Calculated properties

compound, space group, functional, result
ordered In0.4Ga0.6As, "R3m, #160", DFT (PBEsol), "unit cell volume (hexagonal axes, 30 atoms) 747.3 Å³; volume per atom 24.91 Å³"
alpha-carbon tetrafluoride, "C2/c, #15", SevenNet-0+D3(BJ) (machine-learned potential), unit cell volume (20 atoms) 277.2 Å³
SnGe3, Fmm2, GFN1-xTB (tight binding), unit cell volume 436.1 Å³; number of formula units Z 4; volume per atom 27.25 Å³
gallium chromium telluride GaCr3Te6, "P3m1, #156", r2SCAN+rVV10, unit cell volume 1090 Å³; number of formula units Z 4